| Compound | Symmetry | System | Functional | Result |
|---|---|---|---|---|
| AgAuS2Te2 | #13 | - | r2SCAN+rVV10 | Bader partial charge averaged over Ag sites 0.30 e; Bader partial charge averaged over Au sites 0.03 e; Bader partial charge averaged over Te sites 0.34 e; Bader partial charge averaged over S sites -0.51 e |
| IrRhV | #63 | - | r2SCAN meta-GGA | optical absorption per unit volume of a small spherical particle in water between 400 and 700 nm 6.5 μm²/μm³; optical absorption per unit volume of a small spherical particle in water between 700 and 1350 nm 2.9 μm²/μm³ |
| CsI6In2Rb | #146 | - | r2SCAN+rVV10 | principal component of the electric field gradient at the cesium site 2.02 ×10²¹ V/m²; electric field gradient asymmetry η at the cesium nucleus 0.00; absolute value of eQV_zz/h at the cesium nucleus 0.168 MHz; highest Cs NQR frequency 0.036 MHz; principal component of the electric field gradient at the rubidium site 1.20 ×10²¹ V/m²; electric field gradient asymmetry η at the rubidium nucleus 0.00 |
| Sr2Ni(SeO3)3 | P-1 | at 300 K | r2SCAN+U | lattice thermal conductivity along the a axis 1.2 W m-1 K-1; κ_lat (b axis) 1.1 W m-1 K-1; κ_lat (c axis) 1.4 W m-1 K-1 |
| As2PRb2 | #69 | - | r2SCAN+rVV10 | hole effective mass along b 0.41 m_e; effective mass of holes in the a direction 0.80 m_e; m_h* along c 1.4 m_e |
| Sb4Se3 | #166 | - | PET-OMAD-S (machine-learned potential) | formation energy from the elements -0.17 eV atom⁻¹ |
| C10H6Se2 | #2 | at p = 0.5 GPa | HSE06+D3 | cell parameter a 5.660 Å; b-axis length 7.762 Å; c lattice constant 9.930 Å; mass per unit volume 2.244 g cm⁻³; average distance from each atom to its closest neighbor 1.237 Å; min. Se–1NN distance 1.868 Å |
| NaTe6Tl3U2 | #12 | - | r2SCAN+rVV10 | density of states at the Fermi level 0.18 per eV per atom |